Simulation summary

GGA-PBEsol gives tetragonal RbPtTl4Se2 (space group P4/mmm) a cell volume per atom of 29 Å³/atom. DD-r2SCANH with spin-orbit coupling gives triclinic Ba3Si2B6O16 (space group P-1) a calculated E_gap of 9.3 eV. the Bethe-Salpeter equation (on r2SCAN's bands) gives brucite magnesium hydroxide (space group P-3m1) a BSE-calculated electron–hole binding energy of the lowest-lying spin-singlet exciton of 0.914 eV, a splitting between the lowest singlet and the lowest bright exciton of 0.000 meV, a total oscillator strength per unit volume of the lowest-energy bright exciton of 5.27 per nm³, a lowest bright exciton oscillator strength for optimally polarised light of 7.9 per nm³ and an exciton singlet–triplet splitting of 202.4 meV. GGA-PBE predicts that indium phosphide (at 4 GPa) has a directionally averaged hole effective mass (harmonic mean) of 0.140 mₑ. Experimentally, InP (F-43m) at ambient pressure has a hole mass of 0.56 m_e (300 K). GW (G0W0 from PBE) predicts that trigonal InAl2P2As (space group P3m1) has a calculated lowest direct bandgap of 2.360 eV. r2SCAN+rVV10 gives monoclinic Y3O3ICl2 (space group C2/m) a calculated density of 4.52 g/cc, an E_hull (compound itself excluded from the hull) of 24 meV per atom and a cohesive energy per atom of 6.18 eV/atom. r²SCAN predicts that Heusler ScPt2Sn has a lowest optical phonon frequency at Γ (imaginary shown as negative) of 32.39 cm⁻¹. GGA-PBEsol predicts that α-MgH2 (space group P42/mnm) (+2.25% shear strain between [001] and [100]) has a polycrystalline P-wave velocity of 8.085 km s⁻¹, a vt (polycrystal) of 4.730 km s⁻¹ and a θD from elastic constants of 724.3 K. rVV10 gives monoclinic Mg4HfSnO8 (space group C2/m) (remark: doubtful) a directionally averaged hole effective mass (harmonic mean) of 2.082 mₑ. r²SCAN predicts that hexagonal Rb3CuC4 (space group P63/mmc) has a calculated smallest direct gap of 2.78 eV. PBEsol, harmonic gives tetragonal ThSbN (space group P4/nmm) a minimum PBEsol ω_opt at Γ (< 0 if imaginary) of -19 cm⁻¹, a PBEsol wavenumber of the highest mode at q = 0 with no LO-TO correction of 508 cm⁻¹, a lowest phonon frequency at cell-doubling q-points (PBEsol, negative if imaginary) of -29 cm⁻¹, a most negative phonon frequency (PBEsol, 0 if no imaginary modes) of -29 cm⁻¹ and a highest phonon frequency calculated with PBEsol of 622 cm⁻¹. r²SCAN predicts that monoclinic Ca2FeTcO6 (space group P21/c) has a cell volume per atom of 11 Å³/atom.